Computed values

According to r2SCAN, rhombohedral Ca2RhAl (11-20) in R3m (thickness t = 4.2 Å) has a work function φ of 2.7 eV. According to PBEsol, hexagonal Sc3CoGa3Sn2 (10-10) in P-62m (thickness t = 12.0 Å) has a work function φ of 3.9 eV. At the r2SCAN level, tetragonal ZrTi2Ga4 (100) in I4/mmm (outermost layer 2 Ga, subsurface ZrTi2) shows a work function φ of 4.7 eV. At the r2SCAN level, trigonal LaScNi2Ga2 (10-10) in P-3m1 (outermost layer LaSc, subsurface NiGa) shows a work function φ of 2.8 eV. According to PBEsol, tetragonal Ti2TaSn (110) in P4/mmm (thickness t = 4.8 Å) has a work function φ of 4.5 eV. According to LDA, orthorhombic Hf2CuGe4 (061) in Cmcm has a work function φ of 4.7 eV. According to r2SCAN, orthorhombic LaRhSi2 (010) in Cmcm (outermost layer half a layer of La, subsurface Rh) has a work function φ of 2.4 eV. According to r2SCAN, orthorhombic La2Ir2O7 (010) in Cmc2_1 has a work function φ of 4.9 eV. According to r2SCAN, corundum-type V2O3 (10-14) has a work function φ of 4.4 eV. Measurements on V2O3 (R-3c) find a work function of 4.9 eV (average for clean surface). At the r2SCAN level, cubic ReCo2 (211) in Fd-3m shows a work function φ of 4.7 eV. At the r2SCAN level, tetragonal BaPd2Sb2 (100) in P4/nmm (thickness t = 9.4 Å) shows a work function φ of 3.8 eV. At the r2SCAN level, tetragonal Sr3YMg4 (101) in P4/mmm (outermost layer Sr, subsurface Mg and Y) shows a work function φ of 2.8 eV.